DFT results

PET-OMat-S (machine-learned potential) gives Ta4NbW5 [P4/mmm] a polycrystalline shear modulus in the Voigt-Reuss-Hill approximation of 63.72 GPa, a Young's modulus (Voigt–Reuss–Hill average) of 175.3 GPa, an elastic stiffness coefficient c11 of 335.4 GPa, an elastic stiffness coefficient c12 of 183.7 GPa, an elastic stiffness coefficient c13 of 183.8 GPa and an elastic stiffness coefficient c33 of 336.8 GPa.